crystal	space group	case	method	remark	top zone-centre optical mode [cm-1]
tetragonal CdHgZn$_{2}$S$_{4}$	No. 121	in the MgHgZn$_{2}$S$_{4}$ lattice	r²SCAN	without LO-TO splitting	326
monoclinic C$_{3}$H$_{11}$AlOSi	No. 15	-	r²SCAN+rVV10	without LO-TO splitting	3120
monoclinic YScGe$_{2}$O$_{7}$	No. 5	(001) in-plane biaxial strain of -2.4%	r²SCAN	without LO-TO splitting	942
Fe4PdMn4	I4/mmm	-	SevenNet-l3i5 (machine-learned potential)	without LO-TO splitting	326
β-Ni$_{2}$As$_{2}$O$_{7}$	-	-	r²SCAN+U	has imaginary modes; without LO-TO splitting	1030
Ag2CdHfSe2Te2	Fmm2	-	PET-OMAD-S (machine-learned potential)	without LO-TO splitting	227
WTiSi3C5	P3m1	-	PET-OMat-S (machine-learned potential)	without LO-TO splitting	806
cubic Sr$_{2}$MnTiO$_{6}$	No. 225	-	r²SCAN+U	without LO-TO splitting	817
rhombohedral SnGeO$_{3}$	No. 148	-	r²SCAN+rVV10	without LO-TO splitting	730
trigonal AgScP$_{2}$Se$_{6}$	No. 163	-	r²SCAN+rVV10	without LO-TO splitting	484
tetragonal Au$_{4}$Si	No. 121	under uniaxial strain of -4.5% in the [110] direction	r²SCAN	without LO-TO splitting	322
tetragonal AgScSe$_{2}$	No. 122	in the AgInSe$_{2}$ lattice	PET-MAD-S 1.6 (machine-learned potential)	without LO-TO splitting	263